First-principles data

## intermetallic TaNbCo2Sn2 (space group Pm)
r²SCAN results
splitting of the top two valence bands: 0.00 eV

## lithium strontium bismuth oxide (LiSr3BiO6) (space group C2/c)
r²SCAN results
splitting of the top two valence bands: 0.03 eV